Computed values

- rhenium trioxide (No. 191): GGA-PBE total magnetic moment per atom 0.1 μB per atom
- lithium trisilicate (No. 57): r2SCAN+rVV10 static dielectric constant κ 5
- Pd5Tl3Se2 (No. 139): r2SCAN+rVV10 mass density 10.65 g/cm³, E_compound − E_competing phases 13 meV/atom, energy of cohesion 3.82 eV atom⁻¹, electronic DOS g(EF) 0.26 per eV per atom
- Li2Ge (P6/mmm): r²SCAN formation energy from the elements -0.3 eV atom⁻¹